DFT results

[r2SCAN meta-GGA] monoclinic BaF4 in P21/m, monoclinic: isochoric heat capacity (50 K) = 31.0 J/(mol K), isochoric heat capacity (100 K) = 66.5 J/(mol K), isochoric heat capacity (200 K) = 100.0 J/(mol K), isochoric heat capacity (298 K) = 112.0 J/(mol K), isochoric heat capacity (600 K) = 121.0 J/(mol K), isochoric heat capacity (1000 K) = 123.5 J/(mol K)
[r²SCAN+U+rVV10] rhombohedral TlVF2 in R-3m, rhombohedral: energy above hull = 195 meV/atom, states at Fermi level = 0.20 per eV per atom, unenhanced Sommerfeld coefficient = 1.88 mJ/(mol K²), density = 6.54 g/cm³, formation energy with spin-orbit coupling = -2.047 eV/atom
[r2SCAN meta-GGA] Pd2Al: volume change on forming from the elements = -5.98 %, heat of formation = -242.58 kJ/mol, energy above competing phases = -15.63 kJ/mol
[r2SCAN meta-GGA] tetragonal Zr2FeIr3Si4 in P-4m2, tetragonal: energy above hull = 76 meV/atom, cohesive energy = 6.46 eV/atom, states at Fermi level = 0.44 per eV per atom, unenhanced Sommerfeld coefficient = 10.3 mJ/(mol K²), density = 9.98 g/cm³, formation energy with spin-orbit coupling = -0.846 eV/atom
[r2SCAN meta-GGA] trigonal Pd7Pt2 in P-31m, trigonal: energy above hull = 7 meV/atom, cohesive energy = 4.47 eV/atom, states at Fermi level = 1.48 per eV per atom, unenhanced Sommerfeld coefficient = 31.41 mJ/(mol K²), density = 13.93 g/cm³, formation energy with spin-orbit coupling = -0.021 eV/atom
[PET-OMAD-S (machine-learned potential)] tetragonal NiCuSn in I4/mmm, tetragonal: lowest optical phonon at the zone centre (negative if imaginary) = 93.15 cm⁻¹, mean linear thermal expansion coefficient at 300 K = 14.00 10⁻⁶/K, mean Grüneisen parameter at 300 K = 1.980, heat capacity at constant pressure at 300 K = 73.05 J/(mol K), entropy at 298.15 K = 106.02 J/(mol K)
[r2SCAN meta-GGA] wolframite indium niobate (InNbO4): isochoric heat capacity (50 K) = 15.0 J/(mol K), isochoric heat capacity (100 K) = 45.0 J/(mol K), isochoric heat capacity (200 K) = 89.4 J/(mol K), isochoric heat capacity (298 K) = 113.4 J/(mol K), isochoric heat capacity (600 K) = 138.0 J/(mol K), isochoric heat capacity (1000 K) = 145.2 J/(mol K)
[r2SCAN meta-GGA] monoclinic PrCuS2 in P21/c, monoclinic: vibrational entropy (50 K) = 15.6 J/(mol K), vibrational entropy (100 K) = 46.8 J/(mol K), vibrational entropy (200 K) = 98.8 J/(mol K), vibrational entropy (298 K) = 134.8 J/(mol K), vibrational entropy (600 K) = 202.0 J/(mol K), vibrational entropy (1000 K) = 252.4 J/(mol K)
[PBEsol+DMFT] monoclinic Fe4Co4Si3Ge in Pm, monoclinic: electronic heat capacity coefficient γ = 211.3 mJ/(mol K²)
[r²SCAN+rVV10] La2GeBi in Cmcm: energy above hull = 99 meV/atom, cohesive energy = 4.80 eV/atom, states at Fermi level = 0.54 per eV per atom, unenhanced Sommerfeld coefficient = 5.12 mJ/(mol K²), density = 7.30 g/cm³, formation energy with spin-orbit coupling = -1.034 eV/atom
[r2SCAN meta-GGA] La3Ni7Zn2 in R-3m: energy above hull = 22 meV/atom, cohesive energy = 4.25 eV/atom, states at Fermi level = 0.58 per eV per atom, unenhanced Sommerfeld coefficient = 16.4 mJ/(mol K²), density = 8.42 g/cm³
[r2SCAN meta-GGA] tetragonal La2Rh4AuSb3 in P-4m2, tetragonal: energy above hull = 12 meV/atom, cohesive energy = 4.92 eV/atom, states at Fermi level = 0.47 per eV per atom, unenhanced Sommerfeld coefficient = 11.0 mJ/(mol K²), density = 9.75 g/cm³, formation energy with spin-orbit coupling = -0.850 eV/atom